When CO2 (Pa-3) is calculated with rev-vdW-DF2, the unit-cell volume (Z = 4) is 176.3 Å³ and the volume per atom is 14.69 Å³.
When RhMo (Cmmm) is calculated with TM, the cell volume (Z = 2) is 57.96 Å³.